Simulation summary

monoclinic Sr2Ru2Ge2N in C2/m, no. 12 by r2SCAN → colour CIELAB (L*) 73, colour CIELAB (a*) 0.00, colour CIELAB (b*) 2, colour CIELAB (C*) 2
tetragonal Y2RhPd3Ga4 in P-4m2, no. 115 by r2SCAN → elastic constant (C11) 138 GPa, elastic constant (C12) 121 GPa, elastic constant (C13) 114 GPa, elastic constant (C33) 149 GPa, elastic constant (C44) 36.8 GPa, elastic constant (C66) 45.3 GPa
trigonal GdAlTeO6 in P-31c, no. 163 by r2SCAN → formation energy -2.56 eV per atom
h-BN, Vac_B by HSE06 (remark: v_B(-3) may not be converged; v_B can rearrange into a lower defect) → transition level above valence band (-2/-3) 4.68 eV, transition level below conduction band (-2/-3) 0.87 eV
orthorhombic Np2Ni3Si5 in Ibam, no. 72 by r2SCAN → mean ε2 of the transitions between bands from 800 to 2500 nm 35.9, mean absorption of a small sphere in water from 700 to 1350 nm 5.4 μm² per μm³, mean absorption of a small sphere in water from 400 to 700 nm 13.0 μm² per μm³
orthorhombic Sc5Ru6Al in Immm, no. 71 by r2SCAN → plasma frequency 4.64 eV, rms Fermi velocity 4.07 ×10⁵ m/s, resistivity times mean free path 10.4 ×10⁻¹⁶ Ω m², lowest plasma frequency 3.64 eV, highest plasma frequency 6.05 eV, resistivity times mean free path along best axis 6.77 ×10⁻¹⁶ Ω m²
triclinic BaAg2SnSeS3 in P1, no. 1, Sb_Sn, at the defect's most favorable μ limit by r2SCAN+rVV10 with HSE06 band edges → formation energy with Fermi level at valence band top (charge +1) 0.63 eV, formation energy with Fermi level at valence band top (charge -1) 1.20 eV
Ca3CdCl8 in R-3m by r2SCAN+rVV10 → mean Bader charge (Ca) 1.60 e, mean Bader charge (Cd) 1.23 e, mean Bader charge (Cl) -0.75 e
monoclinic Li2SiSe3 in Cc, no. 9 by PBEsol → formation energy -0.86 eV per atom
Mn2CoRh9 in P4/mmm by r2SCAN → states at the Fermi level 0.98 per eV per atom
orthorhombic BaYAuSe3 in Cmcm, no. 63, holes by r2SCAN + spin-orbit coupling → highest power factor over relaxation time (300 K) 5.0 ×10¹⁰ W/(m K² s), highest power factor over relaxation time (600 K) 14 ×10¹⁰ W/(m K² s), highest power factor over relaxation time (900 K) 24 ×10¹⁰ W/(m K² s)
tetragonal AgIn2SbTe2 in I-4m2, no. 119 by HSE06 → computed band gap 0.50 eV